Calculated properties

AlMg6O8 (space group Fm-3m, no. 225) was studied in DFT-HSE06, where its calculated bandgap E_g for a single spin orientation equals 7.21 eV.
Br12Cs5Sb2 (space group C2/m, no. 12) was studied in DFT-HSE06, where its calculated bandgap E_g for a single spin orientation equals 3.41 eV.
Within DFT-HSE06, AcCm3N4 (space group Amm2, no. 38) is found to have a calculated bandgap E_g for a single spin orientation of 1.84 eV.
Within DFT-HSE06, Li4O5Pa (space group I4/m, no. 87) is found to have a calculated bandgap E_g for a single spin orientation of 5.57 eV.
AsCu3F12Tl2 (space group R-3m, no. 166) was studied in DFT-HSE06, where its calculated bandgap E_g for a single spin orientation equals 4.37 eV.
Within DFT-HSE06, Ruddlesden-Popper Fe3O10Sr4 is found to have a calculated bandgap E_g for a single spin orientation of 1.82 eV.
Ba4CrTa3O12 (space group Im-3m) was studied in DFT-HSE06, where its calculated bandgap E_g for a single spin orientation equals 4.49 eV.
BiCu3O6 (space group Cmmm, no. 65) was studied in DFT-HSE06, where its calculated bandgap E_g for a single spin orientation equals 1.86 eV.